Computed values

When Y<sub>2</sub>MgAu<sub>4</sub>Si<sub>3</sub> (P-4m2) is calculated with r2SCAN meta-GGA, the worst-axis ρ<sub>0λ</sub> is 24.9 ×10⁻¹⁶ Ω m².

We ran r2SCAN meta-GGA on NiRuGaAl (F-43m) and found that its ε<sub>1</sub> at 633 nm is 1.6 and its optical dielectric constant (imaginary part, 633 nm) is 17.

When La<sub>2</sub>Hf<sub>2</sub>O<sub>5</sub>S<sub>2</sub> (I4/mmm) is calculated with r2SCAN meta-GGA, the effective LO phonon energy ħω_LO is 62 meV.

We ran rVV10 on NbZr<sub>3</sub>Se<sub>5</sub>Te<sub>3</sub> (P3m1) (on the lattice of NbMo3Se5Te3) and found that its density of states within about 0.4 eV of the Fermi energy is 0.779 states/eV per atom.

We ran r2SCAN+rVV10 on amorphous Hf<sub>0.39</sub>Zr<sub>0.36</sub>La<sub>0.25</sub>O<sub>1.88</sub> (remark: a learned potential made the glass) and found that its vibrational specific heat (harmonic, T = 100 K) is 0.144 J/(g K), its vibrational specific heat (harmonic, T = 150 K) is 0.214 J/(g K), its vibrational specific heat (harmonic, T = 200 K) is 0.268 J/(g K), its vibrational specific heat (harmonic, T = 250 K) is 0.307 J/(g K), its vibrational specific heat (harmonic, T = 300 K) is 0.335 J/(g K) and its vibrational specific heat (harmonic, T = 400 K) is 0.369 J/(g K).

We ran r2SCAN+rVV10 with HSE06 band edges on Cc Cu2SiSe3(010) on F-43m InSb(110) and found that its E<sub>v</sub>(Cu<sub>2</sub>SiSe<sub>3</sub>) - E<sub>v</sub>(InSb) is -0.46 eV and its E<sub>c</sub>(Cu<sub>2</sub>SiSe<sub>3</sub>) - E<sub>c</sub>(InSb) is 0.87 eV.

We ran r2SCAN+rVV10 on the (11-20) surface of Ba<sub>3</sub>GdInS<sub>6</sub> (R-3c) (top layer 2 Ba, then 2 S) and found that its outward displacement of the outermost Ba atoms relative to the slab centre is -0.32 Å.

We ran r2SCAN meta-GGA on Sc<sub>6</sub>In<sub>2</sub>CO (Fm-3m) and found that its cell volume per atom is 18 Å3/atom.

When ThS<sub>2</sub> (Fm-3m) is calculated with r2SCAN shifted to the HSE06 gap, the photon energy hν at the 10 per micron onset of direct absorption is 3.58 eV, the direct contribution to the absorption coefficient at 589 nm is 0.00 per μm and the ideal PCE at 0.5 μm absorber thickness (direct transitions only) is 1.2 %.

When TbCoSi<sub>2</sub> (Cmcm) is calculated with r2SCAN meta-GGA, the electric field gradient V<sub>zz</sub> at Co is -0.62 ×10²¹ V/m², the quadrupole asymmetry parameter for cobalt is 0.15, the Co quadrupolar coupling constant C<sub>Q</sub> (absolute value) is 6.27 MHz and the max. NQR freq. (Co) is 1.34 MHz.

We ran r2SCAN+rVV10 on La2AgSb4 (P-4m2) and found that its electric field gradient V<sub>zz</sub> at La is 3.23 ×10²¹ V/m², its quadrupole asymmetry parameter for lanthanum is 0.72, its La quadrupolar coupling constant C<sub>Q</sub> (absolute value) is 16.1 MHz, its max. NQR freq. (La) is 3.26 MHz, its electric field gradient V<sub>zz</sub> at Ag is 1.88 ×10²¹ V/m² and its quadrupole asymmetry parameter for silver is 0.00.

When LaEuCuS<sub>3</sub> (Pnma) is calculated with r2SCAN meta-GGA, the magnetic polarization J is 0.62 T.

When P43212 ZnP2(001) on Cmcm NaAlF4(010) is calculated with r2SCAN+rVV10, the work of separation is 0.239 J/m2, the minimum distance across the interface d<sub>min</sub> is 2.64 Å and the interface dipole (ID) is 0.832 eV.

We ran r2SCAN with HSE06 band edges on Cu vacancy in Cu6Hg3As4S12 (R3) (site 9b at 0.03 0.6 0, in the growth that favours it most) and found that its formation energy E<sub>f</sub> of the defect with charge +1 for a Fermi level at the top of the valence band is 0.91 eV, its formation energy E<sub>f</sub> of the defect with charge 0 for a Fermi level at the top of the valence band is 0.61 eV and its formation energy E<sub>f</sub> of the defect with charge -1 for a Fermi level at the top of the valence band is 0.65 eV.

When RaSbO2At (Cmcm) is calculated with r2SCAN shifted to the HSE06 gap + spin-orbit coupling, the photon energy hν at the 1 per micron onset of direct absorption is 3.08 eV, the theoretical onset–gap separation (E<sub>onset</sub> − E<sub>gap</sub>) is 0.37 eV, the photon energy hν at the 10 per micron onset of direct absorption is 4.00 eV, the direct contribution to the absorption coefficient at 589 nm is 0.00 per μm and the ideal PCE at 0.5 μm absorber thickness (direct transitions only) is 3.3 %.

We ran r2SCAN meta-GGA on the (001) surface of WCoB (Pnma) (no spin) and found that its γ<sub>surf</sub> is 3.8 J/m2.

We ran r2SCAN+rVV10 on MnZrSe4 (C2/m) and found that its square root of the per-axis mean-square displacement (MSD) of Mn at 298 K is 0.098 Å, its square root of the per-axis mean-square displacement (MSD) of Zr at 298 K is 0.119 Å and its square root of the per-axis mean-square displacement (MSD) of Se at 298 K is 0.103 Å.

When a manganese dopant on a lithium site (Mn<sub>Li</sub>) in beta-Li<sub>3</sub>PO<sub>4</sub> (site 4b at 0.25 0.33 0.5) is calculated with r2SCAN with HSE06 band edges (remark: further charges may be stable), the no. of unpaired e⁻ (charge +2) is 4, the no. of unpaired e⁻ (charge +1) is 5, the no. of unpaired e⁻ (charge -1) is 5 and the no. of unpaired e⁻ (charge -2) is 4.

We ran r2SCAN meta-GGA on Ca<sub>20</sub>Ge<sub>9</sub>Si<sub>3</sub>O<sub>44</sub> (P1) and found that its d<sub>NN</sub>(Si–O) is 1.61 Å, its d<sub>NN</sub>(Ge–O) is 1.72 Å and its d<sub>NN</sub>(Ca–O) is 2.24 Å.

We ran r2SCAN+rVV10 on WSe<sub>2</sub> (0001) [P6<sub>3</sub>/mmc]/RbTmO<sub>2</sub> (0001) [R-3m] and found that its work of separation is 0.322 J/m2, its minimum distance across the interface d<sub>min</sub> is 3.74 Å and its interface dipole (ID) is 2.53 eV.

When Ca<sub>3</sub>EuBr<sub>8</sub> (R-3m) is calculated with r2SCAN+rVV10, the magnetic polarization J is 0.21 T.

When Ba2BiVO6 (Cmc21) is calculated with r2SCAN meta-GGA, the spontaneous electric polarisation (P<sub>s</sub>) is 11.2 μC cm⁻², the upper-bound estimate of the polarization reversal barrier E<sub>b</sub> is 15.1 meV/atom, the upper bound on the polar well depth is 5.3 meV/atom, the ideal polarisation reversal field (upper limit) is 50.2 MV/cm and the energy difference ΔE (non-polar reference minus polar structure) is 5.3 meV/atom.

We ran r2SCAN meta-GGA on Cu<sub>5</sub>F<sub>8</sub> (C2/m) and found that its logarithmic derivative of the magnetic moment with respect to volume is 0.03.

When Sb on an InAlAs<sub>2</sub> (001) substrate is calculated with r2SCAN meta-GGA, the interface energy E<sub>int</sub> is 0.48 J/m2.